| Crystal | Space group | Theory | Remark | Result |
|---|---|---|---|---|
| Nb7Co6Au6Hg2Sn7 | #38 | r2SCAN | - | cell volume 1001 Å³; number of formula units Z 2 |
| LaCrO4 | #15 | PBEsol | doubtful: it relaxed to a cell whose proportions differ from the given one's by over 8% | cell volume (24 atoms) 313.5 Å³; volume per atom 13.06 Å³ |
| Pt2Pb3Se3Te2 | #166 | PET-OMat-S (machine-learned potential) | - | cell volume (hexagonal axes, Z = 3) 782.9 Å³ |
| SnCl4 | #121 | PET-OMAD-S+D3(BJ) (machine-learned potential) | - | cell volume 283.2 Å³; number of formula units Z 2 |
| LuAl3O6 | #146 | r²SCAN+D3(BJ)-ATM | - | cell volume (hexagonal axes, 30 atoms) 283.6 Å³ |
| Nd2Re3Si5 | #128 | r2SCAN | - | cell volume 690.8 Å³; number of formula units Z 4 |
| Cu2AsBr | #156 | SevenNet-0 (machine-learned potential) | - | cell volume (Z = 1) 82.38 Å³; volume per atom 20.59 Å³ |
| Li3NbS4 | #215 | r2SCAN | - | cell volume 223.1 Å³; number of formula units Z 1 |